First-principles data

Ir₂Bi₅O₁₂ [C2/m, #12] was studied in r2SCAN meta-GGA, where its cell volume (38 atoms) equals 549.9 Å³.
Within r2SCAN meta-GGA, RhRu [P6̄m2, #187] is found to have a cell volume (2 atoms) of 27.30 Å³.
PtNiTi₂Ge₂ [P4̄m2, #115] was studied in PET-OMAD-S (machine-learned potential), where its cell volume equals 95.89 Å³, its number of atoms in the cell equals 6 and its volume per atom equals 15.98 Å³.
Pb₅Se₄Te [I4/mmm, #139] was studied in GGA-PBEsol, where its cell volume equals 589.1 Å³ and its number of formula units Z equals 2.
Within r2SCAN meta-GGA, Sn₂CoMnTh [P4/nmm, #129] is found to have a cell volume (Z = 2) of 211.0 Å³ and a volume per atom of 21.10 Å³.
Within r2SCAN meta-GGA, Hg₂MgTe₃ [Imm2, #44] is found to have a cell volume of 419.0 Å³ and a number of atoms in the cell of 12.
Bi₂PdBa [Cmcm, #63] was studied in r2SCAN meta-GGA, where its cell volume (Z = 4) equals 498.5 Å³.
AgCu5 [R32] was studied in HSE06 hybrid DFT, where its cell volume (hexagonal axes, Z = 3) equals 234.9 Å³.
Pd2ZnAl [Fm-3m] was studied in r2SCAN meta-GGA, where its cell volume (16 atoms) equals 224.6 Å³.
Within r2SCAN+U, VMn₂SbO₆ [Pnma, #62] is found to have a cell volume (40 atoms) of 566.0 Å³.
Within r2SCAN meta-GGA, Fe2Te [C2/m] (remark: doubtful) is found to have a cell volume of 432.2 Å³ and a number of atoms in the cell of 24.
ZnLaSb₂ [P4/nmm, #129] was studied in MACE-MPA-0 (machine-learned potential) (remark: doubtful: it relaxed to a cell whose proportions differ from the given one's by over 8%), where its cell volume equals 214.0 Å³ and its number of formula units Z equals 2.
wurtzite magnesium telluride [P6₃mc, #186] was studied in GGA-PBEsol, where its cell volume (4 atoms) equals 133.7 Å³ and its volume per atom equals 33.42 Å³.
Hg₂CdS₃ [P3m1, #156] was studied in SevenNet-0+D3(BJ) (machine-learned potential), where its cell volume equals 154.8 Å³, its number of atoms in the cell equals 6 and its volume per atom equals 25.79 Å³.
GeF₂ (germanium difluoride) [P2₁2₁2₁, #19] was studied in r2SCAN meta-GGA, where its cell volume (Z = 4) equals 195.7 Å³.
Within HSE06 hybrid DFT, SrTi2O5 [Pmmn] is found to have a cell volume of 222.9 Å³ and a number of atoms in the cell of 16.
SnGe₅N₈ [I4̄, #82] was studied in MACE-MPA-0 (machine-learned potential), where its cell volume equals 347.3 Å³, its number of formula units Z equals 2 and its volume per atom equals 12.41 Å³.
Ag₃AsO₄ (silver arsenate) [P4̄3n, #218] was studied in GGA-PBEsol, where its cell volume (16 atoms) equals 226.4 Å³.
SnAlCaH [P3m1, #156] was studied in r2SCAN+rVV10, where its cell volume equals 81.52 Å³ and its number of atoms in the cell equals 4.
Within SevenNet-l3i5 (machine-learned potential), SnLi₄SiP₄ [Amm2, #38] (remark: doubtful: it relaxed to a cell whose proportions differ from the given one's by over 8%) is found to have a cell volume (20 atoms) of 379.6 Å³.
matlockite-type SrFCl was studied in GGA-PBE, where its cell volume equals 122.4 Å³ and its number of atoms in the cell equals 6.
Ag₄La₃Mg₄ [Immm, #71] was studied in GGA-PBEsol, where its cell volume equals 531.5 Å³, its number of formula units Z equals 2 and its volume per atom equals 24.16 Å³.
Within r2SCAN meta-GGA, Nb₃HfSi₂Sn₂ [P6̄m2, #187] is found to have a cell volume of 314.8 Å³, a number of atoms in the cell of 16 and a volume per atom of 19.68 Å³.
SnZn2HgS4 [P-42m] was studied in r2SCAN+SOC, where its cell volume equals 192.8 Å³ and its number of atoms in the cell equals 8.
VY₃B₇ [Cmcm, #63] was studied in GGA-PBE, where its cell volume equals 515.7 Å³ and its number of atoms in the cell equals 44.
InAuNi [Imma, #74] was studied in PET-OMat-S (machine-learned potential), where its cell volume equals 226.4 Å³ and its number of formula units Z equals 4.
Within r2SCAN+U, RbNiSe₂O₈ [R3̄, #148] is found to have a cell volume (hexagonal axes) of 534.6 Å³ and a number of atoms in the cell of 36.
Within DFT-LDA, CrSi2 [Fddd] is found to have a cell volume (Z = 8) of 273.3 Å³ and a volume per atom of 11.39 Å³.
Within DFT-LDA, NiSe2 [P-3m1] is found to have a cell volume (3 atoms) of 50.06 Å³.
HgNp(SO4)2 [P-3m1] was studied in r2SCAN+rVV10, where its cell volume equals 205.3 Å³, its number of atoms in the cell equals 12 and its volume per atom equals 17.11 Å³.
Within PET-OMAD-S (machine-learned potential), Hg₂Cd₂MgTe₅ [C2/m, #12] is found to have a cell volume of 537.7 Å³ and a number of formula units Z of 2.
Mo₂Ga₃Se₇ [P6̄, #174] was studied in r2SCAN+rVV10, where its cell volume equals 565.0 Å³, its number of atoms in the cell equals 24 and its volume per atom equals 23.54 Å³.